Computed values

monoclinic NiVO4 (space group #12) | r²SCAN | unit cell volume (24 atoms) 262.6 Å³
ZrRuCoGe (space group F-43m) | MACE-MPA-0 (machine-learned potential) | unit cell volume (Z = 4) 236.3 Å³
tetragonal HfPd2In (space group #123) | r²SCAN | unit cell volume 70.62 Å³ | number of atoms in the cell 4
orthorhombic Lu12Ni5Al2 (space group #44) | r²SCAN | unit cell volume (Z = 2) 844.7 Å³
monoclinic ordered In0.5Ga0.1Al0.4P0.4As0.6 (space group #6) | GGA-PBEsol | unit cell volume 486.6 Å³ | number of atoms in the cell 20
tetragonal RbAgCoF6 (space group #129) | r2SCAN+U | unit cell volume 291.1 Å³ | number of atoms in the cell 18
tetragonal AgAuIn4 (space group #123) | LDA | unit cell volume (Z = 1) 134.7 Å³
rhombohedral ordered Hg0.5Zn0.5S (space group #160) | MACE-MPA-0 (machine-learned potential) | unit cell volume (hexagonal axes, 12 atoms) 282.1 Å³
rhombohedral Mg2AlCr3S8 (space group #166) | r²SCAN | unit cell volume (hexagonal axes) 790.9 Å³ | number of atoms in the cell 42
rhombohedral Hf2CO (space group #166) | GGA-PBEsol | unit cell volume (hexagonal axes) 143.7 Å³ | number of formula units Z 3 | volume per atom 11.97 Å³
Pd6Ag5Sb (space group Pmmm) | r²SCAN | unit cell volume (Z = 1) 195.2 Å³
orthorhombic Pd (space group #63) | SevenNet-l3i5 (machine-learned potential) | unit cell volume 65.32 Å³ | number of atoms in the cell 4
rhombohedral MgZnPt2O6 (space group #146) | GGA-PBEsol | unit cell volume (hexagonal axes) 315.1 Å³ | number of formula units Z 3
orthorhombic Cu3Pt (space group #25) | MACE-MPA-0 (machine-learned potential) | unit cell volume (Z = 1) 52.29 Å³
RbMgSeBr (space group Pca21) | r²SCAN | unit cell volume (32 atoms) 1117 Å³
rhombohedral MgCd3S2Se2 (space group #166) | r²SCAN | unit cell volume (hexagonal axes) 503.6 Å³ | number of formula units Z 3
monoclinic PbGe3STe2Se (space group #8) | r²SCAN | unit cell volume 430.6 Å³ | number of formula units Z 2
orthorhombic PtNiCuAl3 (space group #38) | MACE-MPA-0 (machine-learned potential) | unit cell volume 163.0 Å³ | number of formula units Z 2
CaIn2SnO6 (space group R3) | r²SCAN | unit cell volume (hexagonal axes) 390.5 Å³ | number of formula units Z 3
rhombohedral Pb2Te3 (space group #166) | r2SCAN+rVV10 | unit cell volume (hexagonal axes) 500.9 Å³ | number of atoms in the cell 15
tetragonal Ti2MoRu (space group #123) | r²SCAN | unit cell volume (4 atoms) 60.16 Å³ | volume per atom 15.04 Å³
LaZn3Al (space group I4mm) | SevenNet-l3i5 (machine-learned potential) | unit cell volume 202.3 Å³ | number of formula units Z 2 | volume per atom 20.23 Å³
monoclinic CaCH (space group #12) | r2SCAN+rVV10 | unit cell volume (12 atoms) 173.9 Å³
tetragonal Nb4Fe4Si7 (space group #139) | r²SCAN | unit cell volume 792.6 Å³ | number of formula units Z 4
tetragonal Ir5CuAl4 (space group #123) | r²SCAN | unit cell volume 133.0 Å³ | number of formula units Z 1
Cs3KF4 (space group R3m) | SevenNet-l3i5 (machine-learned potential) | unit cell volume (hexagonal axes) 656.8 Å³ | number of formula units Z 3
monoclinic FeO (space group #12) | r2SCAN+U | unit cell volume (Z = 20) 426.8 Å³ | volume per atom 10.67 Å³
hexagonal Hf3Nb3CoSb2 (space group #189) | r2SCAN+rVV10 | unit cell volume 170.9 Å³ | number of formula units Z 1
orthorhombic ordered Hg0.5Cd0.5Se0.5Te0.5 (space group #25) | Stillinger-Weber (force field) | unit cell volume 123.1 Å³ | number of atoms in the cell 4
monoclinic TaMoS3Se (space group #8) | rev-vdW-DF2 | unit cell volume (12 atoms) 228.1 Å³
cubic YXeBr3 (space group #214) | r2SCAN+rVV10 | unit cell volume 1538 Å³ | number of atoms in the cell 40 | volume per atom 38.45 Å³
rhombohedral BiGeSe3 (space group #148) | HSE06+D3 | unit cell volume (hexagonal axes, 30 atoms) 787.2 Å³